AMSET in r2SCAN with spin-orbit coupling gives ZnGa$_2$GeO$_6$ [R3] (temperature: 300, carriers: electrons, doping: 19) an electron mobility at 300 K (AMSET) of 282 cm2/V·s, an AMSET-predicted Seebeck coefficient α at 300 K for 10¹⁹ cm⁻³ electron doping of -107 μV/K and a peak n-type thermoelectric power factor S²σ at 300 K from AMSET of 3.7 μW/(cm K²).
AMSET (r2SCAN's bands fitted to HSE06's, with spin-orbit coupling) predicts that Ba$_3$MgGeN$_4$ [Pnna] has an electron mobility at 300 K (AMSET) of 46 cm2/V·s, an AMSET-predicted Seebeck coefficient α at 300 K for 10¹⁹ cm⁻³ electron doping of -163 μV/K, an electron conductivity σ$_n$ at 300 K (10¹⁹ electrons/cm³, AMSET) of 118 S/cm, an electron drift mobility along the second-best axis at T = 300 K from AMSET of 47 cm2/V·s, a μ$_e$ (n = 10¹⁹ cm⁻³, 300 K, AMSET) of 73 cm2/V·s and a polar optical phonon scattering rate of electrons in the pure crystal at 300 K of 91.7 per ps.